Simulation summary

| compound | space group | functional | result |
|---|---|---|---|
| hexagonal Ir7La2 | P63/mmc, No. 194 | r²SCAN | average Bader volume per La atom 19.0 Å3; average Bader volume per Ir atom 18.1 Å3 |
| monoclinic BiLuSrBaO6 | Pc, No. 7 | r²SCAN | average Bader volume per Ba atom 22.5 Å3; average Bader volume per Sr atom 17.3 Å3; average Bader volume per Lu atom 11.5 Å3; average Bader volume per Bi atom 12.2 Å3; average Bader volume per O atom 14.5 Å3 |
| orthorhombic In3PdSr4 | Pmm2, No. 25 | r²SCAN | average Bader volume per Sr atom 23.6 Å3; average Bader volume per Pd atom 40.5 Å3; average Bader volume per In atom 45.8 Å3 |
| Cs3Bi2PuTe6 | C2/m | r²SCAN+rVV10 | average Bader volume per Cs atom 40.7 Å3; average Bader volume per Bi atom 27.0 Å3; average Bader volume per Pu atom 24.0 Å3; average Bader volume per Te atom 47.9 Å3 |
| BeB12C2 | R-3m | r²SCAN | average Bader volume per Be atom 2.0 Å3; average Bader volume per B atom 6.7 Å3; average Bader volume per C atom 14.7 Å3 |
| orthorhombic Pt2Rh3Co3 | Pmmm, No. 47 | r²SCAN | average Bader volume per Co atom 10.2 Å3; average Bader volume per Rh atom 14.3 Å3; average Bader volume per Pt atom 16.8 Å3 |
| CrB-type AlZr | Cmcm, No. 63 | r²SCAN | average Bader volume per Zr atom 17.9 Å3; average Bader volume per Al atom 21.4 Å3 |
| Sc8FeAg2 | C2/m | r²SCAN | average Bader volume per Sc atom 14.6 Å3; average Bader volume per Fe atom 39.4 Å3; average Bader volume per Ag atom 38.8 Å3 |
| orthorhombic Y2SrH8 | Immm, No. 71 | r²SCAN | average Bader volume per Sr atom 16.7 Å3; average Bader volume per Y atom 14.0 Å3; average Bader volume per H atom 8.6 Å3 |
| rhombohedral FrCrC2O6 | R-3, No. 148 | r²SCAN+U | average Bader volume per Fr atom 41.2 Å3; average Bader volume per Cr atom 7.8 Å3; average Bader volume per C atom 3.2 Å3; average Bader volume per O atom 14.1 Å3 |
| rhombohedral tellurium trioxide (TeO3) | R-3c, No. 167 | r²SCAN | average Bader volume per Te atom 8.3 Å3; average Bader volume per O atom 12.6 Å3 |
| Y3TeI7 | P3m1 | r²SCAN+rVV10 | average Bader volume per Y atom 16.0 Å3; average Bader volume per Te atom 48.8 Å3; average Bader volume per I atom 49.7 Å3 |
| Tl3ZrBr7 | Cm | r²SCAN+rVV10 | average Bader volume per Tl atom 32.6 Å3; average Bader volume per Zr atom 12.8 Å3; average Bader volume per Br atom 37.8 Å3 |
| orthorhombic N4I | Pna21, No. 33 | r²SCAN+rVV10 | average Bader volume per N atom 19.3 Å3; average Bader volume per I atom 47.4 Å3 |
| LaMg6Ga2 | P4/mmm | r²SCAN | average Bader volume per La atom 25.5 Å3; average Bader volume per Mg atom 16.9 Å3; average Bader volume per Ga atom 39.0 Å3 |
| monoclinic Zn2Rb2Si8O19 | C2, No. 5 | r²SCAN | average Bader volume per Rb atom 24.9 Å3; average Bader volume per Zn atom 10.9 Å3; average Bader volume per Si atom 2.7 Å3; average Bader volume per O atom 17.5 Å3 |
| Ba4AgZr3O12 | Im-3m | r²SCAN | average Bader volume per Ag atom 11.7 Å3; average Bader volume per Ba atom 22.4 Å3; average Bader volume per Zr atom 9.8 Å3; average Bader volume per O atom 13.5 Å3 |
| monoclinic potassium tetratitanate (K2Ti4O9) | C2/m, No. 12 | r²SCAN | average Bader volume per K atom 19.2 Å3; average Bader volume per Ti atom 7.1 Å3; average Bader volume per O atom 14.5 Å3 |
| tetragonal TiAlMg30O32 | P4/mmm, No. 123 | r²SCAN+U | average Bader volume per Mg atom 4.5 Å3; average Bader volume per Al atom 3.3 Å3; average Bader volume per Ti atom 12.0 Å3; average Bader volume per O atom 14.0 Å3 |
| Sr2Pt4AuSb3 | P-4m2 | r²SCAN | average Bader volume per Sr atom 18.9 Å3; average Bader volume per Pt atom 25.1 Å3; average Bader volume per Au atom 22.5 Å3; average Bader volume per Sb atom 22.5 Å3 |
| trigonal Th2N3H | P3m1, No. 156 | r²SCAN | average Bader volume per Th atom 19.1 Å3; average Bader volume per N atom 15.0 Å3; average Bader volume per H atom 2.8 Å3 |
| monoclinic Co2AgCsCl6 | C2/c, No. 15 | r²SCAN+U+rVV10 | average Bader volume per Cs atom 36.7 Å3; average Bader volume per Ag atom 20.5 Å3; average Bader volume per Co atom 13.0 Å3; average Bader volume per Cl atom 31.3 Å3 |
| rhombohedral SnCdLi2Br6 | R3, No. 146 | r²SCAN+rVV10 | average Bader volume per Li atom 3.9 Å3; average Bader volume per Cd atom 17.4 Å3; average Bader volume per Sn atom 23.5 Å3; average Bader volume per Br atom 36.7 Å3 |
| tetragonal Ir12RuCo3 | P4/mmm, No. 123 | r²SCAN | average Bader volume per Co atom 9.3 Å3; average Bader volume per Ru atom 12.2 Å3; average Bader volume per Ir atom 14.9 Å3 |
| hexagonal Fe3Nb2Si | P63/mmc, No. 194 | r²SCAN | average Bader volume per Nb atom 14.3 Å3; average Bader volume per Fe atom 12.3 Å3; average Bader volume per Si atom 14.7 Å3 |
| tetragonal Zn2Zr3 | P42/mnm, No. 136 | r²SCAN | average Bader volume per Zr atom 19.0 Å3; average Bader volume per Zn atom 20.5 Å3 |
| cubic Sc2Cd3Ge3O12 | Ia-3d, No. 230 | r²SCAN | average Bader volume per Cd atom 14.1 Å3; average Bader volume per Sc atom 8.1 Å3; average Bader volume per Ge atom 7.9 Å3; average Bader volume per O atom 13.4 Å3 |
| K4CeAc3O8 | R-3m | r²SCAN+U | average Bader volume per K atom 20.5 Å3; average Bader volume per Ce atom 19.2 Å3; average Bader volume per Ac atom 22.7 Å3; average Bader volume per O atom 18.1 Å3 |
| Mg7Zr2 | P-31m | r²SCAN | average Bader volume per Mg atom 15.9 Å3; average Bader volume per Zr atom 46.9 Å3 |
| orthorhombic barium magnesium fluoride (BaMgF4) | Cmc21, No. 36 | r²SCAN | average Bader volume per Ba atom 23.2 Å3; average Bader volume per Mg atom 4.5 Å3; average Bader volume per F atom 14.8 Å3 |
| MnPdAs | P-62m | r²SCAN | average Bader volume per Mn atom 12.1 Å3; average Bader volume per Pd atom 17.5 Å3; average Bader volume per As atom 18.8 Å3 |
| hexagonal TiCo2Ge | P63/mmc, No. 194 | r²SCAN | average Bader volume per Co atom 13.3 Å3; average Bader volume per Ti atom 9.8 Å3; average Bader volume per Ge atom 15.7 Å3 |